Simulation summary

- SnGe2Si5 in Pmm2, -1.2% biaxial strain in the (100) plane: DFT (PBEsol) lowest optical-branch frequency at the BZ center (negative for an imaginary mode) 63.84 cm-1
- Ni1 O4 Zn2 in Imma, no. 74, (011) surface plane, terminated by O (out of 3 O) over O, Zn2Ni, O, 3 O and Zn: DFT (r2SCAN) WF 6.7 eV
- CrB-type TaB, -0.5% (001) biaxial strain: DFT (r2SCAN) theoretical bandgap energy 0.0 eV [measured: unstrained TaB (Cmcm): band gap 0 eV (a metal, no gap)]
- Ag1 Ga1 P2 Se6 in P-31c, no. 163: r²SCAN+rVV10 m_e* 0.24 m_e
- RbIn2TiI6 in P1: r²SCAN+U+rVV10 theoretical bandgap energy 1.1 eV
- Nb2Se in P4/nmm, -2% biaxial strain in the (001) plane: rev-vdW-DF2 theoretical bandgap energy 0.0 eV
- La2AgCu3 in Fmmm, Au substituting for Ag, 1 in 6: r²SCAN+rVV10 (remark: doubtful: it includes the strain energy of another functional's geometry) substitutional energy -1.2 eV
- Al2 C1 O1 in R-3m, no. 166: DFT (r2SCAN) (remark: without LO-TO splitting) highest Γ-point phonon frequency 789 cm-1
- In1 La1 N4 Sc2 in I4/mmm, no. 139: hybrid DFT (HSE06) theoretical minimum vertical band gap 1.170 eV
- Ir1 Ta1 Ti4 in C2/m, no. 12: DFT (r2SCAN) closest Ti–Ir contact distance 2.64 Å, closest Ti–Ta contact distance 2.78 Å
- LaInS3 in Pnma: DD-RSH-CAM with spin-orbit coupling theoretical bandgap energy 2.0 eV
- Co1 Fe7 in R-3m, no. 166: DFT (r2SCAN) closest Fe–Co contact distance 2.44 Å, distance between nearest iron atoms 2.45 Å
- CsAsOF4 in P21/c: DFT (r2SCAN) V_zz(Cs) -3.33 ×10²¹ V/m², (V_xx − V_yy)/V_zz at the Cs site 0.22, Cs quadrupolar coupling constant C_Q (absolute value) 0.276 MHz, position of the highest-frequency peak in the cesium NQR spectrum 0.059 MHz, V_zz(As) 5.92 ×10²¹ V/m², (V_xx − V_yy)/V_zz at the As site 0.38
- Al1 Si1 Sr1 in P-6m2, no. 187: DFT (r2SCAN) CIELAB lightness L* 67, a* value -6, yellowness (b*) -4, colour coordinate C* (CIELAB) 7
- beta-Co2As2O7, at a pressure of 10 GPa: mBJ net magnetic moment μ 0.5 μB/atom
- Au1 Ba1 Ge1 Si2 Sr1 in Fmmm, no. 69: DFT (r2SCAN) Sr quadrupolar coupling constant C_Q (absolute value) 13.4 MHz, position of the highest-frequency peak in the strontium NQR spectrum 2.22 MHz, V_zz(Ge) 4.82 ×10²¹ V/m², Ge quadrupolar coupling constant C_Q (absolute value) 22.8 MHz, position of the highest-frequency peak in the germanium NQR spectrum 3.78 MHz
- Al3 Pd1 Y2 in P6_3/mmc, no. 194: DFT (r2SCAN) average Bader charge of Y 1.46 e, average Bader charge of Pd -2.33 e, average Bader charge of Al -0.20 e
- Cl8 Pb2 U1 in C2/m, no. 12: r²SCAN+rVV10 V_zz(Pb) -15.7 ×10²¹ V/m², (V_xx − V_yy)/V_zz at the Pb site 0.79
- wurtzite ZnO, (F(O)–Li(Zn)) defect complex: DFT (r2SCAN) (remark: Li_Zn probably holds its hole too weakly here) pairing energy for F(O)^+1 + Li(Zn)^-1 -> (F(O)–Li(Zn))^0 (energy cost of separating the pair) 0.85 eV
- C1 Na2 S3 in C2/c, no. 15, Va(Na) defect: r²SCAN, against HSE06's band edges acceptor ionisation energy (E_A − E_V) 0.94 eV, depth of the defect's deepest level from the nearer band edge 0.94 eV
- Ba1 Pd2 Sn5 in Immm, no. 71: DFT (r2SCAN) theoretical bandgap energy 0.0 eV
- Ba1 C2 O6 Rb2 in R-3m, no. 166: DFT (r2SCAN) net magnetic moment μ 0.0 μB/atom
- Al1 N1 in P4_2/mnm, no. 136, N(i) defect: r²SCAN with HSE06 band edges number of unpaired spins in charge state +2 1, number of unpaired spins in charge state +1 2, number of unpaired spins in charge state 0 1, number of unpaired spins in charge state -1 0.00, number of unpaired spins in charge state -3 0.00
- C4 Cr2 Hf3 N1 in R3m, no. 160: DFT (PBEsol) (remark: doubtful) ρ_calc 10.98 g/cm3, mean nearest-neighbour (NN) spacing 2.167 Å, cell parameter a 3.167 Å, cell length c 36.64 Å, mean distance d_avg of the 6 nearest atoms from the Cr site 2.121 Å